Simulation summary

Crystal & Space group & Functional & Result \\
\hline
Cr$_{4}$SbSe$_{8}$ & R$\bar{3}$m & r2SCAN & volume of the conventional unit cell (hexagonal axes, 39 atoms) 906.4 Å³ \\
Ta$_{4}$Be$_{2}$C$_{5}$ & P$\bar{3}$m1 & r2SCAN & unit cell volume 219.6 Å³; number of formula units Z 2; volume per atom 9.980 Å³ \\
CdZn$_{2}$P$_{2}$ & P$\bar{4}$2m & PET-OMat-S (machine-learned potential) & unit cell volume 206.5 Å³; number of atoms in the cell 10; volume per atom 20.65 Å³ \\
Mn$_{3}$Fe$_{2}$Ti$_{3}$O$_{12}$ & P1 & r2SCAN+U & unit cell volume (20 atoms) 214.2 Å³ \\
K$_{4}$SiCN$_{4}$ & C2/m & PBEsol+D3(BJ) & volume of the conventional unit cell 372.2 Å³; number of atoms in the cell 20; volume per atom 18.61 Å³ \\
Li$_{2}$BaPt & Pmmn & r2SCAN & unit cell volume 186.5 Å³; number of atoms in the cell 8 \\
BaCu$_{2}$O$_{2}$ & I4$_{1}$/amd & r2SCAN & unit cell volume 329.4 Å³; number of atoms in the cell 20 \\
MgCdHgZnTe4 & Pm & HSE06 & unit cell volume (8 atoms) 266.2 Å³; volume per atom 33.28 Å³ \\
Li$_{2}$InGaO$_{4}$ & I$\bar{4}$ & HSE06 & cell volume V (16 atoms) 189.0 Å³; volume per atom 11.81 Å³ \\
SrCaTeSe & R3m & r2SCAN+rVV10 & volume of the conventional unit cell (hexagonal axes) 373.6 Å³; number of formula units Z 3 \\
Li$_{3}$Mn$_{5}$Te$_{8}$ & P$\bar{4}$m2 & r2SCAN & cell volume V 491.4 Å³; number of atoms in the cell 16 \\
Tl$_{2}$FBr & R$\bar{3}$m & SevenNet-l3i5 (machine-learned potential) & volume of the conventional unit cell (hexagonal axes, Z = 3) 352.6 Å³; volume per atom 29.38 Å³ \\